{"formula": "AgAuAl2O4", "sg": "P-6m2", "case": "holes", "xc": "r2SCAN with spin–orbit coupling", "remark": "The undoped crystal's own electrons and holes change the coefficient by 10 μV/K or more up to 10¹⁸ per cm³ at 600 K and up to 10¹⁹ at 900 K, and the second set's often at heavier doping and lower temperature too. Those values hang on the gap, and on giving electrons and holes the same relaxation time. r2SCAN usually makes a gap too narrow. HSE06 gives these bands a gap of 1.36 eV", "Seebeck coefficient at 300 K (doping 1e+18 per cm³) [μV/K]": 628, "Seebeck coefficient at 300 K (doping 1e+19 per cm³) [μV/K]": 430, "Seebeck coefficient at 300 K (doping 1e+20 per cm³) [μV/K]": 237, "Seebeck coefficient at 300 K (doping 1e+21 per cm³) [μV/K]": 76}